PBE gives YCuGe (P63mc) a magnetic moment of 0.00 μB/formula unit.

PBE predicts that B2 GdMg (Pm-3m) has a magnetic moment per formula unit of 7.6 μB.

r2SCAN predicts that Mg2ZnB30C6N24 (P-3) has a total magnetic moment of 0.00 μB/formula unit.

PBEsol predicts that TiVFe2 (P4/mmm) (remark: another spin order may be lower) has a total magnetic moment of 0.66 μB/formula unit.

r2SCAN gives VCr3C4 (Pmmm) (remark: another spin order may be lower) a magnetic moment of 5.86 μB per formula unit.

r2SCAN+rVV10 gives Ni4Bi13I6 (Immm) a net magnetic moment of 0.00 μB per formula unit.

HSE06 predicts that tetragonal perovskite strontium hafnate has a total spin moment of 0.00 μB/formula unit.

r2SCAN predicts that SrNi3B (P6/mmm) has a magnetic moment of 0.00 μB per formula unit.

mTASK predicts that Na2Li2IrO4 (C2/m) has a net moment of 1.00 μB/formula unit.

PBE predicts that ZrAu2Zn (Fm-3m) has a total magnetic moment of 0.00 μB/formula unit.

r2SCAN+U+rVV10 predicts that NiSn2O5 (Cc) has a magnetic moment of 0.00 μB/formula unit.

r2SCAN+rVV10 gives RbBaTaS4 (Pnma) a magnetic moment of 0.00 μB per formula unit.